{"compound": "tetragonal Co1 Ni3 Pt4", "space_group": "I4/mmm, tetragonal", "method": "DFT-PBEsol", "atomic volume [A^3/atom]": 13}
{"compound": "Hg2SiTe4", "space_group": "I-42m", "method": "MACE-MPA-0 (machine-learned potential)", "atomic volume [A^3/atom]": 36}
{"compound": "monoclinic As6 Ca3 Hf1 Sc2", "space_group": "C2/m, monoclinic", "method": "MACE-MPA-0 (machine-learned potential)", "atomic volume [A^3/atom]": 23}
{"compound": "orthorhombic Mg1 O4 Sr1 Zn2", "space_group": "Pmn2_1, orthorhombic", "method": "DFT-r2SCAN", "atomic volume [A^3/atom]": 14}